Simulation summary

With r2SCAN+rVV10, we obtain for Zn₂₉.₉Hf₁₁.₃Si₂.₂O₅₆.₇ glass (remark: a learned potential made the glass) a vibrational entropy (300 K) of 2.71 k_B per atom and a phonon zero-point energy of 62.9 meV per atom.

Calculations on Al₃₄.₈Li₈.₇O₅₆.₅ glass with r2SCAN+rVV10 (remark: a learned potential made the glass) yield a vibrational entropy (300 K) of 1.62 k_B per atom and a phonon zero-point energy of 89.2 meV per atom.

With r2SCAN+rVV10, we obtain for Hf₂₆.₇Ti₆.₇O₆₆.₇ glass (remark: a learned potential made the glass) a vibrational entropy (300 K) of 2.38 k_B per atom and a phonon zero-point energy of 68.9 meV per atom.

With r²SCAN, we obtain for amorphous Fe40Ni40B20 (remark: a learned potential made the glass) a vibrational entropy (300 K) of 3.09 k_B per atom and a phonon zero-point energy of 47.7 meV per atom.

With r2SCAN+rVV10, we obtain for Zn₁₅.₂Sn₉.₈W₆.₅Si₄.₇O₆₃.₈ glass (remark: a learned potential made the glass) a vibrational entropy (300 K) of 2.49 k_B per atom and a phonon zero-point energy of 72.2 meV per atom.

With r2SCAN+rVV10, we obtain for Sn₂₄.₅Si₃.₃Al₃W₂.₃O₆₆.₉ glass (remark: a learned potential made the glass) a vibrational entropy (300 K) of 2.26 k_B per atom and a phonon zero-point energy of 74.6 meV per atom.

With r2SCAN+rVV10, we obtain for In₁₄.₈Sn₈.₅Zn₈.₅W₅.₂O₆₃.₁ glass (remark: a learned potential made the glass) a vibrational entropy (300 K) of 2.63 k_B per atom and a phonon zero-point energy of 64.9 meV per atom.

With r2SCAN+rVV10, we obtain for Zr₂₁Si₁₀.₃Hf₂O₆₆.₇ glass (remark: a learned potential made the glass) a vibrational entropy (300 K) of 2.12 k_B per atom and a phonon zero-point energy of 79.2 meV per atom.

With r²SCAN, we obtain for iron-gallium-boron glass (82 at.% Fe, 6 at.% Ga and 12 at.% B) (remark: a learned potential made the glass) a vibrational entropy (300 K) of 3.22 k_B per atom and a phonon zero-point energy of 43.9 meV per atom.

Calculations on Ta₁₆Ge₁₄.₇O₆₉.₃ glass with r2SCAN+rVV10 (remark: a learned potential made the glass) yield a vibrational entropy (300 K) of 2.38 k_B per atom and a phonon zero-point energy of 75.2 meV per atom.

Calculations on germanium-arsenic-tellurium glass (34 at.% Ge, 26 at.% As and 40 at.% Te) with r2SCAN+rVV10 (remark: a learned potential made the glass) yield a vibrational entropy (300 K) of 5.16 k_B per atom and a phonon zero-point energy of 23.9 meV per atom.

Calculations on amorphous Ga15Sb13Te72 with r2SCAN+rVV10 (remark: a learned potential made the glass) yield a vibrational entropy (300 K) of 5.83 k_B per atom and a phonon zero-point energy of 18.7 meV per atom.